Within r2SCAN+U, BaMn2V2O8 in I41/acd is found to have a formation energy relative to the convex hull of 0.0 meV/atom and a mass per unit volume of 4.60 g/cc. TlPb2PuCl8 in Pmmm was studied in r2SCAN+rVV10, where its formation energy relative to the convex hull equals 53 meV/atom, its energy of cohesion equals 3.63 eV atom⁻¹, its mass per unit volume equals 5.60 g/cc and its formation enthalpy with spin-orbit coupling equals -1.653 eV atom⁻¹. Within r2SCAN+rVV10, ZrGeTeSe3 in Cmc21 is found to have a formation energy relative to the convex hull of 15 meV/atom, an energy of cohesion of 4.30 eV atom⁻¹, a mass per unit volume of 5.66 g/cc and a formation enthalpy with spin-orbit coupling of -0.854 eV atom⁻¹. Within r2SCAN+rVV10, C15H8BrNS2 in P-1 is found to have a formation energy relative to the convex hull of 254 meV/atom, an energy of cohesion of 5.36 eV atom⁻¹ and a mass per unit volume of 1.82 g/cc. Ca2LaCu2GaO7 in P1 was studied in r2SCAN+U, where its formation energy relative to the convex hull equals 40 meV/atom and its mass per unit volume equals 5.29 g/cc. Nd3FeGaSe7 in P63 was studied in r2SCAN meta-GGA (remark: 4f levels left out), where its formation energy relative to the convex hull equals 4 meV/atom, its mass per unit volume equals 6.16 g/cc and its total magnetization excluding 4f moments equals 0.00 μB per formula unit. Within r2SCAN+rVV10, RbTlCaBr6 in P-31c is found to have a formation energy relative to the convex hull of 29 meV/atom, an energy of cohesion of 3.05 eV atom⁻¹, a mass per unit volume of 4.04 g/cc and a formation enthalpy with spin-orbit coupling of -1.450 eV atom⁻¹. Within r2SCAN+U, NaLi2VF6 in R3 is found to have a formation energy relative to the convex hull of 24 meV/atom and a mass per unit volume of 3.06 g/cc.